First-principles data

At the r²SCAN, harmonic level, La3Ni (space group Pnma) shows a lowest optical phonon frequency ω_opt(Γ) in r2SCAN (< 0 if imaginary) of 31 cm-1, an ω_max(Γ) (r2SCAN, no LO-TO splitting) of 134 cm-1, an ω_min at cell-doubling q-points (r2SCAN, negative if imaginary) of 20 cm-1, a frequency of the leading phonon instability in r²SCAN (negative, 0 if no mode is unstable) of 0 cm-1, a phonon cutoff frequency from r2SCAN of 134 cm-1 and a centre of gravity of the r²SCAN vibrational density of states of 74 cm-1.

At the r²SCAN, harmonic level, Ti₅B₄C₃ (space group P-3m1) shows a lowest optical phonon frequency ω_opt(Γ) in r2SCAN (< 0 if imaginary) of 151 cm-1, an ω_max(Γ) (r2SCAN, no LO-TO splitting) of 882 cm-1, an ω_min at cell-doubling q-points (r2SCAN, negative if imaginary) of 81 cm-1, a frequency of the leading phonon instability in r²SCAN (negative, 0 if no mode is unstable) of 0 cm-1, a phonon cutoff frequency from r2SCAN of 882 cm-1 and a centre of gravity of the r²SCAN vibrational density of states of 502 cm-1.

According to r²SCAN, harmonic, IrPS (space group Pmn21) has a lowest optical phonon frequency ω_opt(Γ) in r2SCAN (< 0 if imaginary) of 133 cm-1, an ω_max(Γ) (r2SCAN, no LO-TO splitting) of 503 cm-1, an ω_min at cell-doubling q-points (r2SCAN, negative if imaginary) of 90 cm-1, a frequency of the leading phonon instability in r²SCAN (negative, 0 if no mode is unstable) of 0 cm-1, a phonon cutoff frequency from r2SCAN of 516 cm-1 and a centre of gravity of the r²SCAN vibrational density of states of 303 cm-1.

According to r²SCAN, harmonic, CdHf₃C₂ (space group P6₃/mmc) has a lowest optical phonon frequency ω_opt(Γ) in r2SCAN (< 0 if imaginary) of 29 cm-1, an ω_max(Γ) (r2SCAN, no LO-TO splitting) of 615 cm-1, an ω_min at cell-doubling q-points (r2SCAN, negative if imaginary) of 19 cm-1, a frequency of the leading phonon instability in r²SCAN (negative, 0 if no mode is unstable) of 0 cm-1, a phonon cutoff frequency from r2SCAN of 659 cm-1 and a centre of gravity of the r²SCAN vibrational density of states of 282 cm-1.

At the r²SCAN, harmonic level, Sr₅BaO₆ (space group C2/m) shows a lowest optical phonon frequency ω_opt(Γ) in r2SCAN (< 0 if imaginary) of 91 cm-1, an ω_max(Γ) (r2SCAN, no LO-TO splitting) of 430 cm-1, an ω_min at cell-doubling q-points (r2SCAN, negative if imaginary) of 69 cm-1, a frequency of the leading phonon instability in r²SCAN (negative, 0 if no mode is unstable) of 0 cm-1, a phonon cutoff frequency from r2SCAN of 463 cm-1 and a centre of gravity of the r²SCAN vibrational density of states of 210 cm-1.

According to r²SCAN, harmonic, La6WN8 (space group Fm-3m) has a lowest optical phonon frequency ω_opt(Γ) in r2SCAN (< 0 if imaginary) of -101 cm-1, an ω_max(Γ) (r2SCAN, no LO-TO splitting) of 636 cm-1, an ω_min at cell-doubling q-points (r2SCAN, negative if imaginary) of -61 cm-1, a frequency of the leading phonon instability in r²SCAN (negative, 0 if no mode is unstable) of -101 cm-1 and a phonon cutoff frequency from r2SCAN of 636 cm-1.